DFT results

With r²SCAN, we obtain for a (10$\bar{1}$) slab of InCs$_3$O$_3$ (space group P$\bar{1}$) a non-dissociative H$_2$ adsorption energy with the r2SCAN functional of -0.14 eV.
With r²SCAN, we obtain for the (10-1) surface of LaN2 (space group C2/c) a non-dissociative H$_2$ adsorption energy with the r2SCAN functional of -0.14 eV.